{"compound": "ThIrGa", "space_group": "P6̄2m", "method": "DFT (r2SCAN)", "volume [Å3/atom]": 20.6}
{"compound": "LiMgNiPb", "space_group": "F-43m", "method": "AM05", "volume [Å3/atom]": 16.2}
{"compound": "Mg₁₇CuAl₁₁", "space_group": "Cm", "method": "DFT (r2SCAN)", "volume [Å3/atom]": 19.4}
{"compound": "Sr₂Ag₂SeTeF₂", "space_group": "P4mm", "method": "DFT-PBEsol", "volume [Å3/atom]": 20.6}
{"compound": "HfTiNb₂Si₈", "space_group": "P2", "method": "SevenNet-0 (machine-learned potential)", "volume [Å3/atom]": 15.1}
{"compound": "Ca₃Ag₂Si₄", "space_group": "C2/m", "method": "DFT (r2SCAN)", "volume [Å3/atom]": 21.9}
{"compound": "BaYAuTe₂S", "space_group": "Cmcm", "method": "r2SCAN+rVV10", "volume [Å3/atom]": 28.6}
{"compound": "Al3BC3", "space_group": "P63/mmc", "method": "DFT (r2SCAN)", "volume [Å3/atom]": 11.4}
{"compound": "LaGaF₆", "space_group": "R3̄m", "method": "DFT (r2SCAN)", "volume [Å3/atom]": 12.1}
{"compound": "Ni₂Be₂P", "space_group": "I4mm", "method": "DFT (r2SCAN)", "volume [Å3/atom]": 9.6}
{"compound": "Sc3RhS6", "space_group": "R-3", "method": "DFT (r2SCAN)", "volume [Å3/atom]": 19.8}
{"compound": "Cu₂HfO₃", "space_group": "P1̄", "method": "DFT (r2SCAN)", "volume [Å3/atom]": 12.0}